At the r2SCAN meta-GGA level, Tl2Cu2SeS3 (space group C2, #5) shows an ε_1 at 633 nm of 3.2 and an Im(ε) at 633 nm of 8.6.
According to r2SCAN meta-GGA, RhGaSn (space group F-43m) has an ε_1 at 633 nm of -2.5 and an Im(ε) at 633 nm of 6.9.
According to r2SCAN meta-GGA, Rh4Pt5Cu (space group P4/mmm) has an ε_1 at 633 nm of -25 and an Im(ε) at 633 nm of 26.
At the r2SCAN meta-GGA level, MgPdPtCu (space group Pmmm, #47) shows an ε_1 at 633 nm of -2.0 and an Im(ε) at 633 nm of 22.
According to r2SCAN meta-GGA, LaAgAsO (space group P4/nmm) has an ε_1 at 633 nm of 4.4 and an Im(ε) at 633 nm of 1.8.
At the r2SCAN meta-GGA level, Ni2TiGa (space group P63/mmc, #194) shows an ε_1 at 633 nm of 13 and an Im(ε) at 633 nm of 29.
According to r2SCAN meta-GGA, CsGa7 (space group R-3m, #166) has an ε_1 at 633 nm of 7.0 and an Im(ε) at 633 nm of 34.
According to r2SCAN meta-GGA, Zr2MnZn (space group P4/mmm, #123) has an ε_1 at 633 nm of -2.4 and an Im(ε) at 633 nm of 17.
At the r2SCAN meta-GGA level, Cu2AuIn4 (space group R-3m, #166) shows an ε_1 at 633 nm of -20 and an Im(ε) at 633 nm of 20.
At the r2SCAN meta-GGA level, TiNb2Mo6 (space group P-1, #2) shows an ε_1 at 633 nm of -4.9 and an Im(ε) at 633 nm of 27.
According to r2SCAN meta-GGA, ZrFePt2 (space group I4/mmm, #139) has an ε_1 at 633 nm of 5.5 and an Im(ε) at 633 nm of 29.
According to r2SCAN meta-GGA, La2NiPd (space group Amm2, #38) has an ε_1 at 633 nm of -3.9 and an Im(ε) at 633 nm of 19.
According to r2SCAN meta-GGA, CeCo2Si2 (space group I4/mmm, #139) has an ε_1 at 633 nm of -1.1 and an Im(ε) at 633 nm of 18.
According to r2SCAN meta-GGA, IrNb3S6 (space group P6322, #182) has an ε_1 at 633 nm of 9.6 and an Im(ε) at 633 nm of 14.
According to r2SCAN meta-GGA, ScMnGa (space group Imma) has an ε_1 at 633 nm of -3.1 and an Im(ε) at 633 nm of 16.
At the r2SCAN meta-GGA level, Sc2TiCu (space group P4/mmm, #123) shows an ε_1 at 633 nm of -3.5 and an Im(ε) at 633 nm of 18.
At the r2SCAN meta-GGA level, La21Mn8C12Bi7 (space group Fm-3m, #225) shows an ε_1 at 633 nm of 6.9 and an Im(ε) at 633 nm of 11.
At the r2SCAN meta-GGA level, Ca3Au3Ga8 (space group C2/m, #12) shows an ε_1 at 633 nm of -11 and an Im(ε) at 633 nm of 23.
At the r2SCAN meta-GGA level, PaPt3 (space group P63/mmc, #194) shows an ε_1 at 633 nm of 6.9 and an Im(ε) at 633 nm of 21.
At the r2SCAN meta-GGA level, La2YPt3Ge4 (space group P-4m2) shows an ε_1 at 633 nm of 0.63 and an Im(ε) at 633 nm of 17.
At the r2SCAN meta-GGA level, Mg3Ir (space group P63cm, #185) shows an ε_1 at 633 nm of -3.3 and an Im(ε) at 633 nm of 17.
At the r2SCAN meta-GGA level, BaMg2In4Al (space group R-3m, #166) shows an ε_1 at 633 nm of -18 and an Im(ε) at 633 nm of 25.
According to r2SCAN meta-GGA, YMg7 (space group I4/mmm, #139) has an ε_1 at 633 nm of -19 and an Im(ε) at 633 nm of 20.
At the r2SCAN meta-GGA level, La2Pt2Ga (space group Cmmm, #65) shows an ε_1 at 633 nm of -3.3 and an Im(ε) at 633 nm of 15.
At the r2SCAN meta-GGA level, In2Ga7Sn (space group Cmmm, #65) shows an ε_1 at 633 nm of -38 and an Im(ε) at 633 nm of 29.
According to r2SCAN+rVV10, Ca2LaMgN (space group P4/mmm) has an ε_1 at 633 nm of 7.3 and an Im(ε) at 633 nm of 9.2.
According to r2SCAN meta-GGA, HfRu4Sn3 (space group I4/mmm) has an ε_1 at 633 nm of 13 and an Im(ε) at 633 nm of 19.
According to r2SCAN meta-GGA, BaNi2Ga (space group R-3m) has an ε_1 at 633 nm of -1.5 and an Im(ε) at 633 nm of 12.
At the r2SCAN meta-GGA level, Ba5Mg4Ga (space group P4/mmm, #123) shows an ε_1 at 633 nm of -3.2 and an Im(ε) at 633 nm of 13.
At the r2SCAN meta-GGA level, Ca2NiRhSn2 (space group Pmc21, #26) shows an ε_1 at 633 nm of -3.1 and an Im(ε) at 633 nm of 10.
At the r2SCAN meta-GGA level, ScMn4Al8 (space group I4/mmm) shows an ε_1 at 633 nm of -0.34 and an Im(ε) at 633 nm of 24.
According to r2SCAN meta-GGA, Nb4InB2As (space group P-6m2, #187) has an ε_1 at 633 nm of 7.4 and an Im(ε) at 633 nm of 18.